First-principles data

1. FePt$_{5}$P in P4/mmm, No. 123: r²SCAN resistivity–mean free path product along the worst axis 40.4 ×10⁻¹⁶ Ω m²
2. SrCaLa$_{2}$Co in P4/mmm, No. 123: r²SCAN V$_{zz}$(Sr) -10.5 ×10²¹ V/m², η of the EFG at Sr 0.00, magnitude of C$_{Q}$(Sr) 77.5 MHz, highest nuclear quadrupole resonance frequency of strontium 12.9 MHz, V$_{zz}$(Ca) -1.97 ×10²¹ V/m², η of the EFG at Ca 0.00
3. SrAcAl3O7 in Cmm2: r²SCAN effective mass of electrons along the crystallographic a axis 0.41 mₑ, conduction-band effective mass along b 0.42 mₑ, electron effective mass along the c axis 0.43 mₑ
4. Li$_{4}$NiOsO$_{6}$ in C2, No. 5: r²SCAN+U ΔE$_{f}$ -1.79 eV/atom
5. PtCu$_{6}$Zn in P4/mmm, No. 123: r²SCAN CIELAB lightness 85, a* coordinate in CIELAB color space 1, CIELAB yellow-blue coordinate b* 8, CIELAB chroma 8
6. Ni$_{3}$In$_{2}$Te$_{2}$ in R$\bar{3}$m, No. 166: r²SCAN n(Ni 3d) per atom summed over filled states 8.9, barycentre of the filled part of the Ni 3d band referenced to the Fermi energy -1.82 eV, n(In 5s) per atom summed over filled states 1.5, barycentre of the filled part of the In 5s band referenced to the Fermi energy -5.32 eV, n(In 5p) per atom summed over filled states 2.0, n(Te 5s) per atom summed over filled states 1.8
7. Ba$_{2}$ZnMoO$_{6}$ in Fm$\bar{3}$m, No. 225, conduction electrons: HSE06 + SOC thermoelectric power at 900 K and a carrier density of 1e+18 cm⁻³ -780 μV/K, thermoelectric power at 900 K and a carrier density of 1e+19 cm⁻³ -581 μV/K, thermoelectric power at 900 K and a carrier density of 1e+20 cm⁻³ -384 μV/K, thermoelectric power at 900 K and a carrier density of 1e+21 cm⁻³ -191 μV/K
8. MgZn$_{3}$Se$_{4}$ in I$\bar{4}$2m, No. 121, (102) surface: r²SCAN surface energy 0.44 J/m²
9. CaAl2Si2-type BaMg$_{2}$As$_{2}$: GGA-PBEsol (remark: without LO-TO splitting) ω$_{max}$(Γ) 266 cm⁻¹
10. cubic Ta$_{3}$Al$_{2}$C(100) contact on cubic KCl(100): r²SCAN+rVV10 with HSE06 band edges (remark: this method failed a lab check: a barrier's change between two metals on one substrate) n-type Schottky barrier 1.46 eV, p-type Schottky barrier 5.13 eV
11. amorphous Ti59Si30Nb11 oxide: r²SCAN with HSE06's shift (remark: a learned potential made the glass) computed optical gap E$_{opt}$ from Tauc extrapolation 4.285 eV, refractive index n at λ = 633 nm 2.058
12. FePd$_{4}$Ni$_{4}$ in C2/m, No. 12: GGA-PBEsol minimum optical phonon frequency ω$_{min}$ at the Γ point (imaginary modes negative) 97.08 cm⁻¹